First-principles data

crystal & symmetry & system & experiment & functional & remark & result \\
\hline
BaGaAlO$_{4}$ & C2 & - & - & r2SCAN & signs depend on the cell's orientation & r$_{32}$ -2.27 pm/V; r$_{43}$ -1.94 pm/V; r$_{61}$ 1.18 pm/V; r$_{22}$ -1.11 pm/V; r$_{52}$ 0.92 pm/V; r$_{41}$ 0.90 pm/V \\
Sc$_{4}$NiIn$_{12}$ & Im$\bar{3}$m & - & - & r2SCAN & - & density of states at the Fermi level 0.32 per eV per atom \\
KFeCrS3 & P21/m & - & - & HSE06 & - & calculated spin-resolved band gap (one channel) 2.89 eV \\
AcZrAsO$_{2}$ & Cmcm & - & - & r2SCAN & - & principal EFG component V$_{zz}$ at the As site -10.4 ×10²¹ V/m²; magnitude of C$_{Q}$(As) 78.1 MHz; position of the highest-frequency peak in the arsenic NQR spectrum 39.1 MHz; principal EFG component V$_{zz}$ at the O site -1.86 ×10²¹ V/m²; electric field gradient asymmetry η at the oxygen nucleus 0.28 \\
C$_{16}$H$_{13}$NO$_{3}$ & P2$_{1}$ & - & - & r2SCAN+rVV10 & - & distance between the nearest hydrogen and nitrogen atoms 1.02 angstrom; distance between the nearest carbon and hydrogen atoms 1.08 angstrom; distance between the nearest carbon and oxygen atoms 1.21 angstrom; distance between nearest carbon atoms 1.37 angstrom; distance between the nearest carbon and nitrogen atoms 1.37 angstrom \\
Co$_{5}$InGa$_{4}$ & P4/mmm & - & - & r2SCAN & - & C11 244 GPa; C12 109 GPa; C13 116 GPa; C33 255 GPa; C44 107 GPa; C66 106 GPa \\
CsK2V3F12 & P-1 & - & - & r2SCAN+U & - & saturation magnetisation μ_0M_s 0.23 T \\
interface between a-Ge$_{0.8}$Mg$_{0.2}$O$_{1.8}$ and GaN & - & - & - & r2SCAN with hybrid band edges & a learned potential made the glass & hole tunneling barrier 1.786 eV \\
Ta$_{6}$Ru$_{5}$Rh & C2/m & - & - & r2SCAN & - & worst-axis ρ$_{0λ}$ 26.0 ×10⁻¹⁶ Ω m² \\
Cs3Au3Bi2 & R-3m & - & - & r2SCAN+rVV10 & - & in-plane electron effective mass m*$_{ab}$ 0.31 m_e; electron effective mass along [001] 0.70 m_e \\
Nb$_{5}$Fe & C2/m & - & - & PBEsol & - & volume 16 Å³/atom \\
β-Ga$_{2}$O$_{3}$(001) with a Cu overlayer & - & - & Cu on Ga2O3 (β): Schottky barrier for electrons 1.13 eV (n-type, doping 5-8E18 per cm3, e-beam evaporated contact, ideality factor 1.53, I-V) & r2SCAN with HSE06 band edges & this method failed its lab check & n-type Schottky barrier height 1.39 eV; p-type Schottky barrier height 2.80 eV \\
B1 strontium telluride(110) & - & a half layer of SrTe termination above SrTe, from the bulk band edges & - & HSE06 & - & E$_{vac}$ − E$_{VBM}$ 4.9 eV \\
HfZnGe & P4/nmm & - & - & r2SCAN & - & number of electrons in occupied 5d states per Hf atom 3.4; centroid of the occupied Hf 5d PDOS (E$_{F}$ = 0) -2.76 eV; number of electrons in occupied 3d states per Zn atom 9.9; centroid of the occupied Zn 3d PDOS (E$_{F}$ = 0) -8.30 eV; number of electrons in occupied 4s states per Ge atom 1.4; centroid of the occupied Ge 4s PDOS (E$_{F}$ = 0) -9.93 eV \\
Sr$_{2}$NBr(10$\bar{1}$4)/AgAlO$_{2}$(10$\bar{1}$0) junction & - & - & - & r2SCAN+rVV10 with HSE06 band edges & - & ΔE$_{v}$ (Sr$_{2}$NBr relative to AgAlO$_{2}$) 2.03 eV; ΔE$_{c}$ (Sr$_{2}$NBr relative to AgAlO$_{2}$) 2.03 eV \\
AsSeCl & P3m1 & -1.5% biaxial strain in the (0001) plane & - & HSE06+D3 & - & calculated bandgap 1.9 eV \\
hexagonal dysprosium oxide & - & - & - & r2SCAN & - & wavenumber ν̃ of the most intense IR line 220 cm^-1; absolute infrared intensity of the most intense band 1605 km/mol; summed IR intensity ΣI_IR 3964 km/mol; highest polar longitudinal optical phonon frequency 631 cm^-1 \\
Ag$_{2}$HgSiTe$_{2}$Se$_{2}$ & Pc & - & - & LDA & doubtful: it includes the strain energy of another functional's geometry & E$_{f}$ -0.1 eV/atom \\
AgAl$_{3}$As$_{2}$Se$_{2}$ & P$\bar{4}$m2 & - & - & r2SCAN & - & energy above the ground-state hull 18 meV atom⁻¹; atomization energy per atom 3.72 eV/atom; density 4.33 g/cc \\
Hf$_{4}$N$_{3}$ & R3m & - & - & r2SCAN & - & total magnetic moment per atom 0.1 μ_B/atom \\
NaTl$_{2}$GaBr$_{4}$ & P2/m & - & - & r2SCAN+rVV10 & - & number of electrons in occupied 4p states per Br atom 5.4; band center ε_4p − E$_{VBM}$ of occupied Br states -2.80 eV \\
K$_{3}$Mg$_{2}$Cl$_{7}$ & I4/mmm & - & - & HSE06 & - & calculated bandgap 6.1 eV \\
gittinsite (CaZrSi$_{2}$O$_{7}$) & - & - & refractive index 1.736 (gittinsite, at 589 nm) & r2SCAN & - & lowest q = 0 optical phonon frequency ν$_{opt}$ (minus sign if imaginary) 83.03 cm^-1; ε$_{∞}$ (isotropic average) 3.171; orientationally averaged refractive index in the long-wavelength limit 1.781 \\
TaV$_{2}$Mo$_{3}$ & I4/mmm & - & - & r2SCAN & - & volume 15 Å³/atom \\